Task: estimate the DFT-r2SCAN result for orthorhombic In4AlP4Sb (Imm2, No. 44) (P = 2 GPa).
Answer: median energy of optical excitations 4.383 eV

Task: estimate the r2SCAN-L result for SiGe (P-4m2) (+1.5% biaxial strain in the (100) plane, other dimensions held).
Answer: median energy of optical excitations 3.636 eV, E(ε) − E(0) 5.845 meV/atom and avg. in-plane stress (+ = tension) 3.127 GPa

Task: estimate the rev-vdW-DF2 result for SnGeO2 (Pc) (+1% biaxial strain in the (010) plane, other dimensions held).
Answer: median energy of optical excitations 4.681 eV, E(ε) − E(0) 0.270 meV/atom and avg. in-plane stress (+ = tension) 0.508 GPa

Q: What does mBJ give for YGeTaO6 (P312) (-3% biaxial strain in the (0001) plane, other dimensions held)?
A: The median energy of optical excitations is 11.21 eV.

Task: estimate the DFT-PBEsol result for CdSc2SnO6 (R3) (-1% uniaxial strain along [0001]).
Answer: median energy of optical excitations 7.470 eV, E(ε) − E(0) 0.708 meV/atom and applied uniaxial stress (σ > 0 for tension) -1.622 GPa

Task: estimate the DFT-HSE06 result for AlGaTe3 (Pmm2) (2 + 2 superlattice).
Answer: median energy of optical excitations 5.367 eV

Q: What does DFT-r2SCAN give for monoclinic Na2Li2TiS2O2 (C2/m, No. 12) (P = 4 GPa)?
A: The median energy of optical excitations is 4.792 eV.